{"formula": "Rb₂Tl₂GeO₄", "sg": "P2₁/m, No. 11", "xc": "r2SCAN+rVV10", "unit-cell volume (Z = 2) [Å³]": 362.7, "volume per atom [Å³]": 20.15}
{"formula": "PbFCl-type SrClF", "xc": "r2SCAN+rVV10", "unit-cell volume (Z = 2) [Å³]": 116.6}
{"formula": "tr6-CaSi₂", "xc": "r²SCAN", "volume of the conventional unit cell (hexagonal axes) [Å³]": 393.3, "number of atoms in the cell": 18, "volume per atom [Å³]": 21.85}
{"formula": "PbWO₃", "sg": "Pm-3m, No. 221", "xc": "AM05", "cell volume [Å³]": 63.09, "number of atoms in the cell": 5}
{"formula": "cubic perovskite CsHgF₃", "sg": "Pm-3m, No. 221", "xc": "r²SCAN", "cell volume [Å³]": 97.16, "number of formula units Z": 1, "volume per atom [Å³]": 19.43}
{"formula": "PtInPb", "sg": "F-43m", "xc": "r²SCAN", "cell volume [Å³]": 284.3, "number of formula units Z": 4}
{"formula": "L21 ZnCo₂Ge", "xc": "PET-OMat-S (machine-learned potential)", "volume of the unit cell (16 atoms) [Å³]": 189.5}
{"formula": "NaAcRe₂O₆", "sg": "Pmn2₁, No. 31", "xc": "r²SCAN", "unit-cell volume (Z = 2) [Å³]": 247.8}
{"formula": "In₄PAsSb₂", "sg": "Amm2, No. 38", "xc": "PBEsol+D3", "cell volume V [Å³]": 488.2, "number of formula units Z": 2}
{"formula": "Ni5H", "sg": "I4/m", "xc": "r²SCAN", "conventional cell volume [Å³]": 109.4, "number of formula units Z": 2}
{"formula": "Y₂CoPtB", "sg": "P4/mmm, No. 123", "xc": "r²SCAN", "volume of the unit cell [Å³]": 92.06, "number of atoms in the cell": 5, "volume per atom [Å³]": 18.41}
{"formula": "In₄SbAsBi₂", "sg": "I-4, No. 82", "xc": "MACE-MPA-0 (machine-learned potential)", "volume of the conventional unit cell [Å³]": 578.0, "number of atoms in the cell": 16}
{"formula": "MoWP₂Br₂", "sg": "P-6m2, No. 187", "xc": "PBE+D3(BJ)", "conventional cell volume [Å³]": 108.0, "number of formula units Z": 1}
{"formula": "PtCu₂₆", "sg": "Fm-3m, No. 225", "xc": "r²SCAN", "volume of the conventional unit cell [Å³]": 1254, "number of atoms in the cell": 108}
{"formula": "α-quartz SiO₂", "xc": "PET-MAD-S 1.6 (machine-learned potential)", "unit cell volume [Å³]": 113.8, "number of atoms in the cell": 9}
{"formula": "NbTaC2", "sg": "P4/mmm", "xc": "r²SCAN", "cell volume [Å³]": 44.79, "number of formula units Z": 1}
{"formula": "TaNbAsP", "sg": "Imm2, No. 44", "xc": "GGA-PBE", "cell volume V [Å³]": 134.3, "number of formula units Z": 2}
{"formula": "NiAs-type BaO", "xc": "vdW-DF-C09", "unit cell volume (Z = 2) [Å³]": 80.58}
{"formula": "YF₃", "sg": "Pm-3m, No. 221", "xc": "PET-OMat-S (machine-learned potential)", "unit cell volume [Å³]": 83.68, "number of atoms in the cell": 4}
{"formula": "AgIrS2", "sg": "R-3m", "xc": "PET-OMat-S (machine-learned potential)", "unit cell volume (hexagonal axes, 12 atoms) [Å³]": 240.3}
{"formula": "Sc₃Sb₂S", "sg": "P-3m1, No. 164", "xc": "GGA-PBEsol", "unit cell volume [Å³]": 130.6, "number of formula units Z": 1}
{"formula": "InPO₄", "sg": "P3₁21, No. 152", "xc": "r²SCAN", "volume of the conventional unit cell (Z = 3) [Å³]": 247.3}
{"formula": "AgBS₂", "sg": "I-42d, No. 122", "xc": "r2SCAN+D4", "volume of the conventional unit cell [Å³]": 255.0, "number of atoms in the cell": 16}
{"formula": "Hf₂NbV₅S₁₂", "sg": "P1, No. 1", "xc": "r²SCAN", "unit cell volume (Z = 1) [Å³]": 396.6}
{"formula": "La₂AsN", "sg": "P2/c, No. 13", "xc": "r2SCAN+rVV10", "unit cell volume (16 atoms) [Å³]": 406.9, "volume per atom [Å³]": 25.43}
{"formula": "TiCuAl₂", "sg": "I-4m2, No. 119", "xc": "HSE", "cell volume [Å³]": 119.1, "number of atoms in the cell": 8}
{"formula": "Ti₃NbMn", "sg": "C2/m, No. 12", "xc": "r²SCAN", "cell volume V [Å³]": 315.4, "number of atoms in the cell": 20}
{"formula": "GaSb", "sg": "I-4m2", "xc": "r²SCAN", "volume of the unit cell [Å³]": 93.80, "number of formula units Z": 2}
{"formula": "Zr4CoAg", "sg": "P4/mmm", "xc": "r²SCAN", "unit-cell volume (Z = 1) [Å³]": 119.9}
{"formula": "EuPaCo₂H₆", "sg": "P4/mmm, No. 123", "xc": "r²SCAN", "cell volume [Å³]": 92.90, "number of formula units Z": 1}
{"formula": "AcOI", "sg": "P4/nmm, No. 129", "xc": "GGA-PBE", "unit cell volume (Z = 2) [Å³]": 191.2, "volume per atom [Å³]": 31.87}
{"formula": "BaCdSn₂", "sg": "Amm2, No. 38", "xc": "SevenNet-0 (machine-learned potential)", "remark": "doubtful: it relaxed to a cell whose proportions differ from the given one's by over 8%", "cell volume V [Å³]": 284.0, "number of formula units Z": 2, "volume per atom [Å³]": 35.49}